First-principles data

Compound; Symmetry; Functional; Magnetization M [μ_B/atom]
Mn₂Fe₂PdNi₃; C2/m, monoclinic; HSEsol; 0.0